Calculated properties

We ran DFT-HSE06 on Ba2GaGeN (space group P21/m) and found that its hole mass in the heaviest direction is 24 m_e, its hole density of states mass is 1.1 m_e and its effective density of valence states at 300 K is 2.8e+19 per cm³.
When β-BaZn2As2 (space group I4/mmm) is calculated with HSE06 + spin-orbit coupling, the hole mass in the heaviest direction is 0.68 m_e, the hole density of states mass is 0.33 m_e and the effective density of valence states at 300 K is 4.8e+18 per cm³.
When monoclinic dicopper tin trisulfide (space group Cc, no. 9) is calculated with HSE06 + spin-orbit coupling, the hole mass in the heaviest direction is 1.8 m_e, the hole density of states mass is 0.99 m_e and the effective density of valence states at 300 K is 2.5e+19 per cm³. Measurements on Cu2SnS3 (phase not stated) find a hole mass of 1.8 m_e.
We ran HSE06 + spin-orbit coupling on Ge5TeSe4 (space group C2/m) and found that its hole mass in the heaviest direction is 0.069 m_e, its hole density of states mass is 0.086 m_e and its effective density of valence states at 300 K is 6.3e+17 per cm³.
We ran HSE06 + spin-orbit coupling on orthorhombic Ba2PdS3 (space group Immm, no. 71) and found that its hole mass in the heaviest direction is 34 m_e, its hole density of states mass is 3.9 m_e and its effective density of valence states at 300 K is 2e+20 per cm³.
We ran HSE06 + spin-orbit coupling on famatinite Cu3SbS4 and found that its hole mass in the heaviest direction is 0.65 m_e, its hole density of states mass is 1.3 m_e and its effective density of valence states at 300 K is 3.7e+19 per cm³.